Computed values

Crystal; Symmetry; Case; Theory; Remark; Result
DyPSe3S; P-1, no. 2; F_Se, Wyck. 2i, x/a = 0.07, y/b = 0.04, z/c = 0.73; r2SCAN+rVV10 with HSE06 band edges; -; zero-phonon line for hole capture in charge state -1 1.18 eV
AgBi3O10P2; P1, no. 1; Ag_i; r2SCAN with HSE06 band edges; -; "zero-phonon line for hole capture in charge state 0 2.44 eV; Franck–Condon shift for hole capture at charge 0 0.73 eV; peak photon energy emitted if hole capture by the 0 charge state is radiative 1.70 eV; emission bandwidth at 300 K for hole capture by a center of charge 0 0.54 eV"
ZnSr2N2; I4/mmm, no. 139; Al_Zn; r2SCAN with HSE06 band edges; -; "zero-phonon line for hole capture in charge state 0 1.05 eV; average phonon energy for hole capture in charge state 0 45 meV; ΔEb (classical, nonradiative hole capture, q = 0) 0.08 eV"
AgSnO5As; C2/c, no. 15; V_As; r2SCAN with HSE06 band edges; further charges may be stable; "ZPL of the conduction-band-to-defect transition (initial charge state 0) 1.28 eV; dFC (electron capture, initial charge state 0) 0.51 eV; ⟨ħω⟩ (e⁻ capture, initial q = 0) 47 meV; classical barrier height Eb for radiationless electron capture at defect charge 0 0.29 eV; PL band maximum ħω_max for radiative capture of a CBM electron in charge state 0 0.77 eV; full width at half maximum of the emission band at 300 K for electron capture at charge 0 0.43 eV"
ZnCdMg2Se4; I-42m, no. 121; Li_Cd; r2SCAN+rVV10 with HSE06 band edges; further charges may be stable; "ZPL of the conduction-band-to-defect transition (initial charge state 0) 2.10 eV; dFC (electron capture, initial charge state 0) 0.65 eV; ⟨ħω⟩ (e⁻ capture, initial q = 0) 24 meV; lower-bound estimate of the Huang–Rhys parameter S for electron trapping in charge state 0 26.9; classical barrier height Eb for radiationless electron capture at defect charge 0 0.81 eV; PL band maximum ħω_max for radiative capture of a CBM electron in charge state 0 1.45 eV"
MgGa2GeN4; I-42m; Mg vacancy; r2SCAN with HSE06 band edges; -; "ZPL of the conduction-band-to-defect transition (initial charge state -1) 1.45 eV; dFC (electron capture, initial charge state -1) 0.59 eV; ⟨ħω⟩ (e⁻ capture, initial q = -1) 60 meV; lower-bound estimate of the Huang–Rhys parameter S for electron trapping in charge state -1 9.9; classical barrier height Eb for radiationless electron capture at defect charge -1 0.31 eV; PL band maximum ħω_max for radiative capture of a CBM electron in charge state -1 0.86 eV"
perovskite CaZrS3; Pnma; Nb on Zr's site; r2SCAN with HSE06 band edges; further charges may be stable; "zero-phonon line for hole capture in charge state 0 1.44 eV; Franck–Condon shift for hole capture at charge 0 0.30 eV; average phonon energy for hole capture in charge state 0 40 meV; lower bound on the electron–phonon coupling strength (Huang–Rhys S) for hole capture at defect charge 0 7.5; ΔEb (classical, nonradiative hole capture, q = 0) 1.09 eV; peak photon energy emitted if hole capture by the 0 charge state is radiative 1.14 eV"
3R-ScCuO2; -; Mg_Cu; r2SCAN with HSE06 band edges; -; "zero-phonon line for hole capture in charge state 0 2.58 eV; Franck–Condon shift for hole capture at charge 0 0.41 eV; average phonon energy for hole capture in charge state 0 64 meV; lower bound on the electron–phonon coupling strength (Huang–Rhys S) for hole capture at defect charge 0 6.5; ΔEb (classical, nonradiative hole capture, q = 0) 2.84 eV; peak photon energy emitted if hole capture by the 0 charge state is radiative 2.16 eV"
Nb3TaLi4O12; R3, no. 146; Ti_Ta; r2SCAN with HSE06 band edges; -; "ZPL of the conduction-band-to-defect transition (initial charge state 0) 3.97 eV; dFC (electron capture, initial charge state 0) 1.10 eV; ⟨ħω⟩ (e⁻ capture, initial q = 0) 61 meV; lower-bound estimate of the Huang–Rhys parameter S for electron trapping in charge state 0 18.1; PL band maximum ħω_max for radiative capture of a CBM electron in charge state 0 2.87 eV"
SrS3; Aea2, no. 41; As_S, at (0, 0, 0.46), Wyckoff 4a; r2SCAN+rVV10 with HSE06 band edges; further charges may be stable; "ZPL of the conduction-band-to-defect transition (initial charge state 0) 1.12 eV; dFC (electron capture, initial charge state 0) 0.40 eV; ⟨ħω⟩ (e⁻ capture, initial q = 0) 24 meV; lower-bound estimate of the Huang–Rhys parameter S for electron trapping in charge state 0 16.4; classical barrier height Eb for radiationless electron capture at defect charge 0 0.32 eV; PL band maximum ħω_max for radiative capture of a CBM electron in charge state 0 0.72 eV"
tetragonal CdP2; -; S_P, Wyck. 8b, frac. coords. 0.02 0.02 0.63; r2SCAN with HSE06 band edges; -; "zero-phonon line for hole capture in charge state 0 1.50 eV; Franck–Condon shift for hole capture at charge 0 0.75 eV; average phonon energy for hole capture in charge state 0 18 meV; lower bound on the electron–phonon coupling strength (Huang–Rhys S) for hole capture at defect charge 0 41.2; ΔEb (classical, nonradiative hole capture, q = 0) 0.19 eV; peak photon energy emitted if hole capture by the 0 charge state is radiative 0.75 eV"
Ca4SiN4; P21/c, no. 14; V_Ca, 4e site (0.35, 0.65, 0.23); r2SCAN with HSE06 band edges; -; "ZPL of the conduction-band-to-defect transition (initial charge state -1) 1.28 eV; dFC (electron capture, initial charge state -1) 0.70 eV; ⟨ħω⟩ (e⁻ capture, initial q = -1) 64 meV; lower-bound estimate of the Huang–Rhys parameter S for electron trapping in charge state -1 11.0; classical barrier height Eb for radiationless electron capture at defect charge -1 0.12 eV; PL band maximum ħω_max for radiative capture of a CBM electron in charge state -1 0.58 eV"
RbGe3As3; Pnma, no. 62; Te_As, on the 4c site with fractional coordinates (0.12, 0.25, 0.42); r2SCAN+rVV10 with HSE06 band edges; further charges may be stable; "zero-phonon line for hole capture in charge state -1 0.79 eV; Franck–Condon shift for hole capture at charge -1 0.41 eV; average phonon energy for hole capture in charge state -1 11 meV; lower bound on the electron–phonon coupling strength (Huang–Rhys S) for hole capture at defect charge -1 37.5; ΔEb (classical, nonradiative hole capture, q = -1) 0.09 eV; peak photon energy emitted if hole capture by the -1 charge state is radiative 0.38 eV"
In4Sc2O9; P-3c1, no. 165; Mg_In, Wyckoff 4d, x = 1/3, y = 2/3, z = 0.31; r2SCAN with HSE06 band edges; -; "ZPL of the conduction-band-to-defect transition (initial charge state 0) 3.11 eV; dFC (electron capture, initial charge state 0) 1.11 eV; ⟨ħω⟩ (e⁻ capture, initial q = 0) 52 meV; lower-bound estimate of the Huang–Rhys parameter S for electron trapping in charge state 0 21.3; classical barrier height Eb for radiationless electron capture at defect charge 0 0.90 eV; PL band maximum ħω_max for radiative capture of a CBM electron in charge state 0 2.00 eV"
SiC; P63mc; B on C's site, site 2a at 0 0 0.17; r2SCAN with HSE06 band edges; -; "ZPL of the conduction-band-to-defect transition (initial charge state 0) 1.85 eV; dFC (electron capture, initial charge state 0) 0.35 eV; ⟨ħω⟩ (e⁻ capture, initial q = 0) 100 meV; lower-bound estimate of the Huang–Rhys parameter S for electron trapping in charge state 0 3.5; classical barrier height Eb for radiationless electron capture at defect charge 0 1.62 eV; PL band maximum ħω_max for radiative capture of a CBM electron in charge state 0 1.50 eV"
Sr6ZrO8; Fm-3m; Sr vacancy; r2SCAN with HSE06 band edges; -; "ZPL of the conduction-band-to-defect transition (initial charge state -1) 3.74 eV; dFC (electron capture, initial charge state -1) 1.17 eV; ⟨ħω⟩ (e⁻ capture, initial q = -1) 43 meV; lower-bound estimate of the Huang–Rhys parameter S for electron trapping in charge state -1 27.0; classical barrier height Eb for radiationless electron capture at defect charge -1 1.41 eV; PL band maximum ħω_max for radiative capture of a CBM electron in charge state -1 2.57 eV"